Computed values

Crystal  Symmetry  System  Theory  Remark  Result
rhombohedral palladium silicide (Pd3Si2)  R-3m  +2.4% biaxial strain in the (0001) plane, other dimensions held  r²SCAN  -  lowest ω_opt(Γ) (< 0 if imaginary) 53.17 cm⁻¹
MgZrPd2  Fm-3m  -  r2SCAN+D3(BJ)-ATM  -  volume per atom 17 Å³/atom
trigonal magnesium nickel phosphide (Mg2NiP2)  P3  -  r2SCAN+rVV10  -  volume per atom 17 Å³/atom
monoclinic Sr2CaIn3Bi6 intermetallic  C2/m  -  PET-MAD-S 1.6 (machine-learned potential)  -  formation energy from the elements -0.5 eV/atom
B3 MgSe  -  -  full matrix elements in PBEsol, on HSE06's bands  -  hole mobility μ_h (full matrix elements) 17 cm² V⁻¹ s⁻¹
NaTa(BO3)2  R-3  -  r²SCAN  -  ab-plane effective electron mass 1.0 mₑ; effective electron mass in the c direction 4.6 mₑ
SnPbGe2Si8  P1  +2.4% biaxial strain in the (010) plane  PET-OMat-S (machine-learned potential)  -  E(ε) − E(0) 11.11 meV/atom; average of the two in-plane principal stresses (tension taken as positive) 3.129 GPa
hexagonal strontium beryllium oxide (SrBe3O4)  P-62c  at 300 K  r²SCAN  -  ω at 50% κ_ph accumulation (100 nm grains) 241 cm⁻¹; ω at 90% κ_ph accumulation (100 nm grains) 587 cm⁻¹
rock-salt lead(II) selenide  Fm-3m, no. 225  Er incorporated on the Pb sublattice, at the allowed chemical potentials that minimize its formation energy  r2SCAN+rVV10 with HSE06 band edges  further charges may be stable  formation energy ΔE_f with the Fermi level at the center of the bandgap -0.32 eV
Ca2Au3  P4/mbm  -  r²SCAN  -  number of electrons in occupied 5d states per Au atom 9.8; Au 5d-band center vs. E_F (occupied states) -4.65 eV
orthorhombic Hf2Fe2In intermetallic  Cmmm  -  r2SCAN with spin–orbit coupling  -  local orbital moment on Fe for spin quantisation along the c axis 0.052 μB; local orbital moment on Fe for spin quantisation along the a axis 0.056 μB
rhombohedral BaCa2MgAu4 intermetallic  R-3m  -  r²SCAN  -  real permittivity ε′ at 633 nm -8.7; imaginary dielectric function ε_2(633 nm) 11
monolayer PtTe2 on Tl(10-10)  -  -  r2SCAN+rVV10  -  work of adhesion W_adh for rigid separation 0.550 J/m^2; equilibrium interlayer distance d_eq 2.74 Å; contact work function 3.66 eV; vacuum level change (sheet-covered minus bare surface) 0.811 eV
Ra2Be4AsP3  Amm2  -  r2SCAN+rVV10  -  volume per atom 19 Å³/atom
orthorhombic ZnBe(CN2)2  I2_12_12_1  -  r²SCAN  -  theoretical density 2.86 g/cc; formation energy with respect to competing phases 25 meV/atom; atomization energy per atom 5.30 eV/atom
Ca3Ta4O12F2  R-3m  holes  HSE06 with spin–orbit coupling  -  peak τ-scaled power factor σS²/τ at 300 K 19 ×10¹⁰ W/(m K² s); peak τ-scaled power factor σS²/τ at 600 K 34 ×10¹⁰ W/(m K² s); peak τ-scaled power factor σS²/τ at 900 K 38 ×10¹⁰ W/(m K² s)